First-principles data

- SrCuSn2 (Cmcm): r²SCAN conventional cell volume 407.5 Å³, number of atoms in the cell 16
- barium manganese tin germanide (Ba9MnSn9Ge8) (R3m, #160): r²SCAN unit cell volume (hexagonal axes, 81 atoms) 2603 Å³
- CsSmCdSe3 (Cmcm): optB88-vdW cell volume (24 atoms) 774.2 Å³, volume per atom 32.26 Å³
- KTaO3 (Pm-3m): LAK cell volume 64.69 Å³, number of atoms in the cell 5
- Zr-Pd-Pt-Au compound Zr2PdPt6Au (C2/m, #12): PBEsol unit cell volume 1274 Å³, number of formula units Z 8
- LaCoNi2 (R-3m): r²SCAN unit cell volume (hexagonal axes) 211.3 Å³, number of formula units Z 3
- kyawthuite (BiSbO4) (C2/c): LAK cell volume 326.4 Å³, number of atoms in the cell 24, volume per atom 13.60 Å³
- palladium aluminum germanide (Pd6Al2Ge) (P4_2/mnm, #136): r²SCAN unit cell volume (Z = 2) 261.5 Å³
- bcc iron (Im-3m, #229): WC unit-cell volume (2 atoms) 21.84 Å³
- Ti-Mo-Pt-Al compound TiMo5PtAl (Pmm2, #25): MACE-MPA-0 (machine-learned potential) unit cell volume (8 atoms) 125.4 Å³
- Rh-Be compound RhBe2 (P-62m, #189): r²SCAN conventional cell volume 94.05 Å³, number of atoms in the cell 9
- Sn2BiSbTe5 (Cmc2_1, #36): PBEsol volume of the unit cell 1222 Å³, number of atoms in the cell 36, volume per atom 33.95 Å³